Simulation summary

Within LAK, LaMn2Si2 [No. 139] (remark: other calculations of this phase find no net moment) is found to have a total spin moment of 4.38 μB per formula unit.

Within HSE, Mg2Sc2MnS6 [No. 12] (remark: other calculations of this phase find no net moment) is found to have a total spin moment of 5.00 μB per formula unit.

Na4TeI2 [No. 139] was studied in r2SCAN+rVV10, where its total spin moment equals 0.00 μB per formula unit.

ScZr3Cd4 [No. 139] was studied in r²SCAN (remark: the magnetic order is undecided), where its total spin moment equals 0.00 μB per formula unit.